Cu2MoSe4 (I-42m), electrons by HSE06 + SOC → maximum PF/τ at 300 K 13 ×10¹⁰ W/(m K² s), maximum PF/τ at 600 K 31 ×10¹⁰ W/(m K² s), maximum PF/τ at 900 K 41 ×10¹⁰ W/(m K² s)
strontium lanthanum gallate (SrLaGaO4) (Cmcm) by r²SCAN → principal EFG component Vzz at the Sr site -4.85 ×10²¹ V/m², asymmetry parameter η of the Sr EFG tensor 0.19, unsigned quadrupole coupling constant (QCC) of Sr 35.8 MHz, highest nuclear quadrupole resonance frequency of strontium 5.95 MHz, principal EFG component Vzz at the La site -13.1 ×10²¹ V/m², asymmetry parameter η of the La EFG tensor 0.14
InGa3Al2N6 (Pmm2) by TASK → harmonic mean of the directional hole effective masses 0.709 m₀
CdZn3S3Te (P3m1), -0.75% [1-100] uniaxial strain by Stillinger-Weber (force field) → mean atomic volume 23.2 Å³ per atom
ZnGa2SiAs4 (I-42m) by r²SCAN (remark: signs depend on the cell's orientation) → second-harmonic generation coefficient d14 -98.9 pm/V
Ni3Zn2Al2 (R-3m) by r²SCAN → Ni-3d N(EF) per eV per Ni atom 0.30, Zn-3d N(EF) per eV per Zn atom 0.011, Al-3p N(EF) per eV per Al atom 0.27
BiSb3Te3 (R-3m), random alloy by r2SCAN+rVV10 → mean nearest-neighbour Bi–Bi distance 3.06 Å, average Bi–Sb bond length 2.99 Å, average Bi–Te bond length 3.14 Å, mean nearest-neighbour Sb–Sb distance 2.91 Å, average Sb–Te bond length 3.09 Å
PtRhTe4 (P2/m) by r2SCAN+rVV10 → formation energy -0.46 eV per atom
MgMnCu4 (F-43m) by r²SCAN → Mn-3d N(EF) per eV per Mn atom 0.45, Cu-3d N(EF) per eV per Cu atom 0.11
Rh2HfGe (Cmcm) by r²SCAN → real part ε1 of the complex permittivity for 633 nm light 7.3, imaginary permittivity ε″ at 633 nm 17
Rb3CaMg2Br9 (P-3m1) by r2SCAN+rVV10 → electron eff. mass (ab plane) 0.33 m₀, c-axis electron effective mass 0.38 m₀
ScSiTe3 (P-31m) by HSE06 + SOC → ratio of electrical conductivity to relaxation time at 600 K without doping 0.00061 ×10¹⁸ per Ω m s, ratio of electrical conductivity to relaxation time at 900 K without doping 0.026 ×10¹⁸ per Ω m s